{"formula": "tantalum(V) nitride", "sg": "Cmcm", "case": "S-on-N substitution (S_N), Wyckoff site 8f, x = 0, y = 0.05, z = 0.12", "xc": "r2SCAN with HSE06 band edges", "remark": "further charges may be stable", "(0/+) defect level above the top of the valence band [eV]": 2.23, "(0/+) defect level below the bottom of the conduction band [eV]": 0.00}
{"formula": "lithium carbide", "sg": "Immm", "case": "at T = 300 K", "xc": "r²SCAN", "frequency below which phonons contribute 90% of κL in 100 nm grains [1/cm]": 315}
{"formula": "ZrSr₂Te₄", "sg": "Pbam", "xc": "r2SCAN+rVV10", "stiffness matrix element C11 [GPa]": 62.5, "stiffness matrix element C12 [GPa]": 32.1, "stiffness matrix element C13 [GPa]": 25.2, "stiffness matrix element C22 [GPa]": 47.4, "stiffness matrix element C23 [GPa]": 27.6, "stiffness matrix element C33 [GPa]": 64.6}
{"formula": "lithiowodginite (Ta₃LiO₈)", "case": "interstitial Ta (Taᵢ), growth conditions giving the lowest defect formation energy", "xc": "r2SCAN with HSE06 band edges", "remark": "further charges may be stable", "energy of formation for net charge +5 with the electron chemical potential at the VBM [eV]": -17.36, "energy of formation for net charge +3 with the electron chemical potential at the VBM [eV]": -9.66, "energy of formation for net charge +2 with the electron chemical potential at the VBM [eV]": -5.50, "energy of formation for net charge +1 with the electron chemical potential at the VBM [eV]": -0.88}
{"formula": "(0001)-oriented SnPt₂Tb surface", "sg": "P6₃/mmc", "case": "Pt-terminated, with Sn beneath and, on the other side, Tb-terminated, with Pt beneath", "xc": "r²SCAN", "average surface energy [J m⁻²]": 1.42, "directionally averaged mean tensile surface stress f [N/m]": 0.3}
{"formula": "Ni₅Co", "sg": "C2/m", "case": "(001) in-plane biaxial strain of -2%", "xc": "PBEsol+DMFT", "largest paramagnetic-state d-shell local moment at long times [μ_B]": 1.201, "maximum instantaneous local moment of a d shell [μ_B]": 1.722, "quasiparticle mass renormalisation": 2.362}
{"formula": "potassium hexafluoromanganate(IV)", "sg": "P6₃mc", "xc": "r2SCAN+U", "effective valence band density of states (300 K) [per cm³]": 2.5e+21, "splitting between the top valence band and the next same-spin band [eV]": 0.00, "energy separation between the spin-up and spin-down valence-band maxima [eV]": 0.22}
{"formula": "Sr₃Ir/amorphous ZrO₂ gate stack", "xc": "r2SCAN with HSE06 band edges", "remark": "a learned potential made the glass; doubtful", "Schottky barrier height for holes [eV]": 4.39}
{"formula": "Hg₂Ba₃O", "sg": "Cmcm", "xc": "r2SCAN+rVV10", "density [g/cm^3]": 6.77, "energy relative to the most stable decomposition products [meV atom⁻¹]": 75, "cohesive energy [eV per atom]": 3.11, "density of states at the Fermi energy [per eV per atom]": 0.62}
{"formula": "LaNa₂Cs₃Br₉", "sg": "P3̄m1", "xc": "r2SCAN+rVV10", "formation enthalpy [eV per atom]": -1.86}
{"formula": "Ni₃CoLa₂Ge₄", "sg": "P4̄m2", "xc": "r²SCAN", "mean Bader basin volume V_Bader of La [Å^3]": 20.4, "mean Bader basin volume V_Bader of Co [Å^3]": 14.2, "mean Bader basin volume V_Bader of Ni [Å^3]": 14.7, "mean Bader basin volume V_Bader of Ge [Å^3]": 18.0}
{"formula": "Ga₂GeS", "sg": "I4̄2d", "xc": "r²SCAN", "energy above the convex hull [meV atom⁻¹]": 11, "cohesive energy [eV per atom]": 3.51, "density [g/cm^3]": 4.59}
{"formula": "α-uranium trioxide", "sg": "P3̄m1", "xc": "r²SCAN", "formation enthalpy [eV per atom]": -3.17, "experiment": "UO3 (phase not stated): formation enthalpy -3.27 eV/atom (298 K)"}
{"formula": "Fm-3m BaO(100) on I213 Hg3S2Cl2(100)", "xc": "r2SCAN+rVV10", "W_sep [J m⁻²]": 0.98, "minimum interfacial distance [angstrom]": 2.06, "interface dipole potential [eV]": -2.69}
{"formula": "(201)-oriented FeTa₂B₂ surface", "sg": "P4/mbm", "case": "B-terminated, with Ta beneath", "xc": "r²SCAN", "E_vac − EF [eV]": 4.51}
{"formula": "nickel monoaluminide", "sg": "Pmmn", "xc": "HSE", "remark": "without LO-TO splitting", "maximum zone-center phonon frequency (no LO-TO splitting) [1/cm]": 371}
{"formula": "MnCu₂SiS₄", "sg": "Pmn2₁", "xc": "r2SCAN and PBEsol+U", "low-frequency dielectric constant": 9.4}
{"formula": "Al₃Co₂", "sg": "P3̄m1", "case": "(112̄0) in-plane biaxial strain of +2%", "xc": "r²SCAN", "V/N [Å³ per atom]": 13.7}
{"formula": "Cs₂H₂SSe", "sg": "P1̄", "case": "P1̄-type order, 100% pairs of dissimilar atoms", "xc": "GGA-PBEsol", "electron effective mass [m₀]": 0.36}
{"formula": "Al2B2N3As", "sg": "Cm", "case": "(010) surface, 5.3 Å film", "xc": "PET-OMAD-S (machine-learned potential)", "specific surface energy [J m⁻²]": 1.30}
{"formula": "Sr2LaAu3", "sg": "Cmmm", "xc": "r²SCAN", "shortest La–Au bond length [angstrom]": 3.15, "shortest Sr–Au bond length [angstrom]": 3.26}
{"formula": "Ca₂SiSe₄", "sg": "Cmmm", "xc": "GGA-PBEsol", "V/N [Å³ per atom]": 26.6}
{"formula": "ordered Hf₀.₂₅Ti₀.₇₅O₂", "sg": "Ia3̄", "xc": "HSE", "magnetic moment [μ_B/atom]": 0.00}
{"formula": "ordered Mg₀.₅Zn₀.₅Se", "sg": "R3m", "case": "Se-on-Zn antisite (Se_Zn)", "xc": "r2SCAN+rVV10 with HSE06 band edges", "number of unpaired electrons in the +2 charge state": 0.00, "number of unpaired electrons in the +1 charge state": 1, "number of unpaired electrons in the 0 charge state": 0.00, "number of unpaired electrons in the -1 charge state": 1, "number of unpaired electrons in the -2 charge state": 0.00}
{"formula": "BaP3", "sg": "C2/m", "case": "+1% biaxial strain in the (100) plane", "xc": "PBEsol on HSE06 bands+SOC", "300 K electron mobility averaged over x, y and z [cm²/(V s)]": 68.39, "mean electron mobility in the plane of strain at 300 K [cm²/(V s)]": 82.29, "electron mobility perpendicular to the strained plane at 300 K [cm²/(V s)]": 40.59, "μh (300 K, directional average) [cm²/(V s)]": 25.41, "μp (∥ strained plane, avg., 300 K) [cm²/(V s)]": 30.90, "out-of-plane hole mobility at 300 K (normal to the strain plane) [cm²/(V s)]": 14.44}
{"formula": "C5H22B11NSn", "sg": "P-1", "xc": "r2SCAN+rVV10 shifted to the HSE06 gap", "principal index of refraction at λ = 589 nm with vibration direction 54° from c": 1.79, "refractive index at 589 nm for light polarized at 33° to b": 1.85, "principal index of refraction at λ = 589 nm with vibration direction 38° from c": 1.94}
{"formula": "Zr2CoAs", "sg": "P21/m", "xc": "r²SCAN", "absolute value of eQV_zz/h at the arsenic nucleus [MHz]": 7.17, "maximum arsenic nuclear quadrupole resonance (NQR) frequency [MHz]": 3.73}
{"formula": "CuNiCoO4", "sg": "Imma", "xc": "r2SCAN+U", "Cu local moment [μ_B]": 0.65, "Ni local moment [μ_B]": -1.25, "Co local moment [μ_B]": 0.06}
{"formula": "ordered Mg₀.₆Zn₀.₄O", "sg": "R3̄m", "case": "at 2 GPa", "xc": "HSE", "calculated band-gap energy [eV]": 4.80}
{"formula": "RbCoZrSe3", "sg": "P21/m", "xc": "r2SCAN+rVV10", "magnetic moment [μ_B/atom]": 0.00}
{"formula": "LaMnOTe2", "sg": "C2/m", "xc": "PBEsol+DMFT", "remark": "not the ground state", "largest paramagnetic-state d-shell local moment at long times [μ_B]": 4.395, "maximum instantaneous local moment of a d shell [μ_B]": 4.450}
{"formula": "NaAgTcCl6", "sg": "P-31c", "xc": "r²SCAN", "electron effective mass [m₀]": 5.10}